Computed values

compound; functional; remark; Seebeck coefficient S of the undoped material at 300 K [uV/K]; Seebeck coefficient S of the undoped material at 600 K [uV/K]; Seebeck coefficient S of the undoped material at 900 K [uV/K]
cubic antiperovskite Sr3SbN; r2SCAN with spin–orbit coupling; The undoped crystal's own electrons and holes change the coefficient by 10 μV/K or more up to 10¹⁸ per cm³ at 600 K and up to 10¹⁹ at 900 K, and the second set's often at heavier doping and lower temperature too. Those values, of which some even have their sign reversed, hang on the gap, and on giving electrons and holes the same relaxation time. r2SCAN usually makes a gap too narrow. HSE06 gives these bands a gap of 0.86 eV; -138; -108; -92